DFT results

Within r²SCAN, interstitial F in AgSn2Sb3 in Cc is found to have a F binding energy (one added atom) of 2.93 eV, a relaxation volume Ω_rel of an interstitial fluorine atom of -1.9 Å³ and a change in total magnetic moment of the cell on adding one F atom of 0.00 μB.

Within r²SCAN, Fᵢ in Y₄CoGa₁₂ in Im3̄m is found to have a F binding energy (one added atom) of 2.33 eV, a relaxation volume Ω_rel of an interstitial fluorine atom of 15.8 Å³ and a change in total magnetic moment of the cell on adding one F atom of 0.00 μB.